Calculated properties

r²SCAN+rVV10 gives NbHTe$_{2}$ in R3m, #160 a B/G of 1.50, a longitudinal elastic wave velocity (v$_{l}$) of 3.39 km/s, a transverse wave speed c$_{T}$ of 2.02 km/s, a Debye-averaged speed of sound of 2.23 km/s, a Debye temp. of 242 K and a theoretical minimum κ$_{L}$ of 0.55 W/m·K.

r²SCAN+rVV10 with HSE06 band edges gives monoclinic La$_{2}$Si$_{2}$O$_{7}$(011)/tetragonal CaZnF$_{4}$(001) a valence band offset of La$_{2}$Si$_{2}$O$_{7}$ with respect to CaZnF$_{4}$ of 2.36 eV and a conduction band offset of La$_{2}$Si$_{2}$O$_{7}$ with respect to CaZnF$_{4}$ of 1.48 eV.

r2SCAN gives Cu$_{3}$NiCr$_{8}$S$_{16}$ in R3m, #160 a ρλ along the worst axis of 60.2 ×10⁻¹⁶ Ω m² and a spin polarization P of the electric current of 2 %.

r²SCAN+D3(BJ) predicts that a neutral carbon vacancy (site 4 of 6) in VSiC$_{2}$ in P3m1, #156 (48-atom cell, from the pure elements) (remark: doubtful: it includes the strain energy of another functional's geometry) has a formation energy E$_{f}$ of 2.67 eV.

r2SCAN gives La$_{3}$ON$_{2}$ in Immm, #71 an elastic constant C$_{11}$ of 226 GPa, an elastic constant C$_{12}$ of 80.1 GPa, an elastic constant C$_{13}$ of 93.2 GPa, an elastic constant C$_{22}$ of 238 GPa, an elastic constant C$_{23}$ of 78.7 GPa and an elastic constant C$_{33}$ of 221 GPa.

r2SCAN predicts that Zr$_{5}$Fe$_{4}$Ir in P4/mmm, #123 has a ρλ along the worst axis of 40.9 ×10⁻¹⁶ Ω m² and a spin polarization P of the electric current of 28 %.

r²SCAN+rVV10 gives Rb$_{5}$SbO$_{4}$Cl$_{2}$ in Amm2, #38 a Sb-site V$_{zz}$ of -2.44 ×10²¹ V/m², a Sb-site field-gradient asymmetry parameter of 0.37, an absolute value of the nuclear quadrupole coupling constant of antimony of 32.0 MHz, a highest nuclear quadrupole resonance frequency of antimony of 9.36 MHz, a Cl-site V$_{zz}$ of -2.64 ×10²¹ V/m² and a Cl-site field-gradient asymmetry parameter of 0.32.

r²SCAN with HSE06 band edges gives a neodymium interstitial in NdCuS$_{2}$ in P2$_{1}$/c, #14 (remark: further charges may be stable) an unpaired electron count excluding 4f shells at charge +3 of 0.00, an unpaired electron count excluding 4f shells at charge +2 of 1 and an unpaired electron count excluding 4f shells at charge +1 of 0.00.

PBEsol gives NiAu in P4/nmm, #129 a lowest optical phonon frequency at Γ (imaginary shown as negative) of 77.17 cm-1.

PBEsol predicts that La$_{2}$Sc$_{3}$In$_{2}$N$_{7}$ in R3m, #160 has an average electron effective mass of 0.42 m_0.

r2SCAN gives Zr$_{2}$Mo$_{3}$Cr in R$\bar{3}$m, #166 an average net Bader charge per Zr atom of 1.36 e, an average net Bader charge per Mo atom of -0.86 e and an average net Bader charge per Cr atom of -0.15 e.

r²SCAN + SOC gives SrZnSn in P6$_{3}$/mmc, #194 (remark: The undoped crystal's own electrons and holes change the coefficient by 10 μV/K or more up to 10²⁰ per cm³ at 300 K, up to 10²⁰ at 600 K and up to 10²⁰ at 900 K, and the second set's often at heavier doping and lower temperature too. Those values, of which some even have their sign reversed, hang on the overlap, and on giving electrons and holes the same relaxation time. r2SCAN can close a real gap. HSE06 gives these bands no gap) a Seebeck coefficient at zero doping and T = 300 K of -21 μV K⁻¹, a Seebeck coefficient at zero doping and T = 600 K of -22 μV K⁻¹ and a Seebeck coefficient at zero doping and T = 900 K of -20 μV K⁻¹.

r2SCAN gives Mg$_{2}$Ir$_{2}$Ge in P4/mbm, #127 a D(E$_{F}$) with spin-orbit interaction of 0.55 per eV per atom.

r²SCAN+rVV10 gives a-Si$_{0.441}$B$_{0.103}$N$_{0.456}$:H (32 at.% H, 2.419 g/cc) (remark: a learned potential made the glass) a constant-volume specific heat (harmonic approximation, 100 K) of 0.214 J/(g K), a constant-volume specific heat (harmonic approximation, 150 K) of 0.383 J/(g K), a constant-volume specific heat (harmonic approximation, 200 K) of 0.546 J/(g K), a constant-volume specific heat (harmonic approximation, 250 K) of 0.698 J/(g K), a constant-volume specific heat (harmonic approximation, 300 K) of 0.834 J/(g K) and a constant-volume specific heat (harmonic approximation, 400 K) of 1.05 J/(g K).

r2SCAN gives Ni$_{3}$IrZn$_{4}$ in Pmmm, #47 a reflectance at 450 nm of 49 %, a reflectance at 550 nm of 60 %, a reflectance at 633 nm of 61 % and a reflectance at 650 nm of 61 %.

r2SCAN predicts that BaZn$_{2}$Al$_{6}$ in P4/mmm, #123 has an electron occupation of the 5p subshell per barium atom of 5.9, an E$_{F}$-referenced center of mass of the occupied Ba 5p partial DOS of -13.60 eV, an electron occupation of the 3d subshell per zinc atom of 10, an E$_{F}$-referenced center of mass of the occupied Zn 3d partial DOS of -7.71 eV, an electron occupation of the 3p subshell per aluminum atom of 2.3 and an E$_{F}$-referenced center of mass of the occupied Al 3p partial DOS of -3.91 eV.

r²SCAN+rVV10 gives the cubic CdSe(110)/cubic TiCoSb(110) interface an interfacial work of separation of 1.84 J m-2, a d$_{min}$ (film–substrate) of 2.37 angstrom and an interface dipole potential of 0.11 eV.

r2SCAN predicts that LaAl3Si2 in P6/mmm has a wavelength of the dip in R(λ) of 550 nm and a reflectivity at the dip of 61 %.

MS-B86bl gives GdTlS2 in R-3m a formation energy from the elements of -1.45 eV per atom.

r²SCAN+rVV10 gives amorphous silicon-nitrogen-oxygen-hydrogen (62 at.% Si, 7 at.% N, 7 at.% O and 24 at.% H, 2.322 g/cc) (remark: a learned potential made the glass) a κ$_{min}$ (Cahill-Pohl, 300 K) of 1.2 W/m·K, a high-temperature limit of the Cahill-Pohl minimum thermal conductivity of 1.5 W/m·K, a longitudinal sound velocity of 7.26 km/s and a transverse sound velocity of 4.09 km/s.

r2SCAN predicts that Cu3Co3Se8 in R-3m has a Cu-3d N(E$_{F}$) per eV per Cu atom of 0.34, a Co-3d N(E$_{F}$) per eV per Co atom of 0.43 and a Se-4p N(E$_{F}$) per eV per Se atom of 0.52.

r2SCAN predicts that a gallium-for-iridium substitution in calcium iridate in P6$_{3}$22, #182 (1 in 6) has a length of lattice vector a of 5.493 angstrom, a c of 5.150 angstrom, an average distance from the impurity site to the 6 nearest atoms of 1.999 angstrom and a relative change in volume per atom of -0.335 %.

r2SCAN predicts that a neutral sulfur vacancy in Sr$_{4}$CaMn$_{2}$O$_{6}$S$_{2}$ in P$\bar{4}$m2, #115 (S-rich) has a formation energy of the unrelaxed defect of 4.42 eV and a Δμ$_{tot}$ of 0.0 Bohr magnetons.

r2SCAN gives Ra2YbSbO6 in Fm-3m an electron effective mass for density of states calculations of 8.5 m_0, a conduction band effective density of states N$_{c}$ at 300 K of 6.3e+20 cm⁻³, a ΔE to next CB (same spin) of 3.41 eV, a hole effective mass of 4.0 m_0, a m*$_{DOS}$,h of 5.1 m_0 and an effective density of states in the valence band at 300 K of 2.9e+20 cm⁻³.

r²SCAN+U gives Cd$_{5}$V$_{3}$O(PO$_{4}$)$_{6}$ in C2/c, #15 a first-neighbor distance r(P–O) of 1.52 angstrom, a first-neighbor distance r(V–O) of 1.60 angstrom and a first-neighbor distance r(Cd–O) of 2.23 angstrom.

r²SCAN + SOC gives Ni$_{8}$RhIr$_{2}$ in C2/m, #12 a spin magnetisation of 0.78 T.

r2SCAN gives Mn$_{3}$RuIr$_{2}$Si$_{3}$ in Amm2, #38 a calculated band gap of 0.00 eV.

r²SCAN+rVV10 predicts that PrFe(CN)$_{6}$·4H$_{2}$O in Cmcm, #63 (remark: 4f levels left out) has an E$_{hull}$ of 259 meV/atom, a mass density of 2.17 g/cc and a μ$_{net}$ without 4f moments of 0.00 μB per formula unit.

HSE03 predicts that Zr$_{8}$Co$_{2}$NiPd in P422, #89 has a volume per atom of 18.6 Å^3/atom.

r2SCAN predicts that Ba$_{3}$In$_{2}$O$_{5}$Te in P4/mmm, #123 has an electron occupation of the 5p subshell per barium atom of 5.9, an occupied Ba 5p band center relative to the valence band maximum of -12.22 eV, an electron occupation of the 5s subshell per indium atom of 0.6, an occupied In 5s band center relative to the valence band maximum of -6.18 eV, an electron occupation of the 5p subshell per indium atom of 0.8 and an occupied In 5p band center relative to the valence band maximum of -3.87 eV.

r²SCAN+rVV10 predicts that IrIn$_{6}$Bi$_{2}$ in Amm2, #38 has a ħω_p of 4.26 eV, an RMS Fermi velocity of 6.45 ×10⁵ m/s, a λ × ρ$_{0}$ of 19.2 ×10⁻¹⁶ Ω m², a ħω_p,min of 2.88 eV, an ω$_{p}$,max of 5.25 eV and a ρλ product along the best axis of 14.0 ×10⁻¹⁶ Ω m².

HSE06 gives CaAlB$_{14}$ in Imma, #74 a calculated band gap of 0.00 eV.